First-principles data

r2SCAN meta-GGA run on CuScSeTe (R3m, no. 160), -3% uniaxial strain parallel to [11-20] finished: strain-induced change in total energy = 3.692 meV/atom, uniaxial tensile stress (negative in compression) = -1.427 GPa
r2SCAN meta-GGA run on CuBO2 (I-42d, no. 122) finished: elastic stiffness C11 = 337 GPa, elastic stiffness C12 = 171 GPa, elastic stiffness C13 = 174 GPa, elastic stiffness C33 = 318 GPa, elastic stiffness C44 = 75.2 GPa, elastic stiffness C66 = 92.4 GPa
DFT-LDA run on Ti2SnPtS8 (P3m1, no. 156), neutral vacancy on the S sublattice (site 1 of 8), 36-atom cell, chemical potentials of the pure elements (remark: doubtful: it includes the strain energy of another functional's geometry) finished: formation energy E_f = 2.1 eV
r2SCAN meta-GGA run on LaMgPdGe2 (I-4m2, no. 119) finished: bulk elastic modulus = 90 GPa
r2SCAN meta-GGA run on TiMnCu4Al2 (P4/mmm, no. 123) finished: D(EF) = 0.37 per eV per atom
r²SCAN+rVV10 run on K2SiP2 (Ibam) finished: elastic stiffness C11 = 44.8 GPa, elastic stiffness C12 = 18.4 GPa, elastic stiffness C13 = 12.4 GPa, elastic stiffness C22 = 55.4 GPa, elastic stiffness C23 = 6.1 GPa, elastic stiffness C33 = 93.5 GPa
r²SCAN+U run on Fr2VOF4·H2O (C2/c, no. 15) finished: TCW = 0.019 K
r2SCAN meta-GGA run on Nd4Os6O19 (I23, no. 197) (remark: 4f levels left out) finished: convex hull distance ΔE_hull = 2 meV/atom, ρ = 9.33 g/cm³, total moment (4f moments not included) = 2 μB per formula unit, formation energy E_f calculated with spin–orbit coupling (SOC) = -2.030 eV atom⁻¹